Formula, Space group, Functional, Result
Al4GeO8, C2/m, Boltzmann equation in r2SCAN, "share of the lattice thermal conductivity that is tunnelling between modes at 300 K by the Boltzmann equation in r2SCAN 1.81 %; ratio of the lattice thermal conductivity in r2SCAN at 300 K in the best direction to that in the worst 2.54; lattice thermal conductivity in r2SCAN at 300 K in the worst direction 16.27 W/(m K); mean width of the phonons, as a share of their frequency, in r2SCAN at 300 K 0.8 %; mean lattice thermal conductivity at 300 K by the Boltzmann equation in r2SCAN 26.95 W/(m K)"
Hf2ZrN4, "Cmcm, #63", Boltzmann equation in r2SCAN, "share of the lattice thermal conductivity that is tunnelling between modes at 300 K by the Boltzmann equation in r2SCAN 3.78 %; ratio of the best direction's lattice thermal conductivity to the worst's at 300 K by the Boltzmann equation in r2SCAN 2.36; lattice thermal conductivity in its worst direction at 300 K by the Boltzmann equation in r2SCAN 8.42 W/(m K); mean width of the phonons, as a share of their frequency, at 300 K by the Boltzmann equation in r2SCAN 1.67 %; mean lattice thermal conductivity in r2SCAN at 300 K 12.7 W/(m K)"
Cd2SnGeP4, "I-4, #82", Boltzmann equation in r2SCAN+rVV10, "share of the lattice thermal conductivity that is tunnelling between modes at 300 K by the Boltzmann equation in r2SCAN 0.41 %; ratio of the best direction's lattice thermal conductivity to the worst's at 300 K by the Boltzmann equation in r2SCAN 1.11; lattice thermal conductivity in its worst direction at 300 K by the Boltzmann equation in r2SCAN 12.38 W/(m K); mean width of the phonons, as a share of their frequency, at 300 K by the Boltzmann equation in r2SCAN 0.57 %; mean lattice thermal conductivity at 300 K by the Boltzmann equation in r2SCAN 13.29 W/(m K)"
BaZnO2, "P3_121, #152", Boltzmann equation in r2SCAN, "share of the lattice thermal conductivity that is tunnelling between modes at 300 K by the Boltzmann equation in r2SCAN 9.00 %; ratio of the best direction's lattice thermal conductivity to the worst's at 300 K by the Boltzmann equation in r2SCAN 1.16; lattice thermal conductivity in its worst direction at 300 K by the Boltzmann equation in r2SCAN 2.70 W/(m K); mean width of the phonons, as a share of their frequency, at 300 K by the Boltzmann equation in r2SCAN 3.20 %; mean lattice thermal conductivity in r2SCAN at 300 K 2.84 W/(m K)"
Se8S, C2, Boltzmann equation in r2SCAN+rVV10, "share of the lattice thermal conductivity that is tunnelling between modes at 300 K by the Boltzmann equation in r2SCAN 10.89 %; ratio of the best direction's lattice thermal conductivity to the worst's at 300 K by the Boltzmann equation in r2SCAN 4.47; lattice thermal conductivity in its worst direction at 300 K by the Boltzmann equation in r2SCAN 0.71 W/(m K); mean width of the phonons, as a share of their frequency, at 300 K by the Boltzmann equation in r2SCAN 3.21 %; mean lattice thermal conductivity at 300 K by the Boltzmann equation in r2SCAN 1.57 W/(m K)"
GaGe2SbTe6, "P312, #149", Boltzmann equation in r2SCAN+rVV10, "share of the lattice thermal conductivity that is tunnelling between modes at 300 K by the Boltzmann equation in r2SCAN 11.00 %; ratio of the best direction's lattice thermal conductivity to the worst's at 300 K by the Boltzmann equation in r2SCAN 2.25; lattice thermal conductivity in its worst direction at 300 K by the Boltzmann equation in r2SCAN 0.68 W/(m K); mean width of the phonons, as a share of their frequency, at 300 K by the Boltzmann equation in r2SCAN 4.50 %; mean lattice thermal conductivity at 300 K by the Boltzmann equation in r2SCAN 1.25 W/(m K)"
CdO, "P6_3/mmc, #194", Boltzmann equation in r2SCAN, "share of the lattice thermal conductivity that is tunnelling between modes at 300 K by the Boltzmann equation in r2SCAN 0.77 %; ratio of the best direction's lattice thermal conductivity to the worst's at 300 K by the Boltzmann equation in r2SCAN 1.71; lattice thermal conductivity in its worst direction at 300 K by the Boltzmann equation in r2SCAN 12.31 W/(m K); mean width of the phonons, as a share of their frequency, at 300 K by the Boltzmann equation in r2SCAN 3.21 %; mean lattice thermal conductivity in r2SCAN at 300 K 15.23 W/(m K)"